| Crystal | Space group | Functional | Remark | Result |
|---|---|---|---|---|
| CoF4FrO2Ta | No. 5 | r²SCAN+U | - | net moment per formula unit 0.00 μB |
| B2 BrTl | - | r2SCAN meta-GGA | - | net moment per formula unit 0.00 μB |
| CuNi3O4 | Cmmm | r2SCAN meta-GGA | the magnetic order is undecided | magnetic moment per formula unit 0.00 μB |
| Al2MgN4Si | No. 31 | HSE06 hybrid DFT | - | total magnetic moment per formula unit 0.00 μB |
| AgF4NO | No. 87 | r2SCAN meta-GGA | - | total spin moment per formula unit 0.00 μB |
| MoO6RbTa | No. 46 | r2SCAN meta-GGA | - | total spin moment per formula unit 0.00 μB |
| FeGa2O4 | No. 164 | r²SCAN+rVV10 | another spin order may be lower | magnetic moment 4.20 μB/formula unit |
| Sr6NbO8 | Fm-3m | r2SCAN meta-GGA | - | net moment per formula unit 0.00 μB |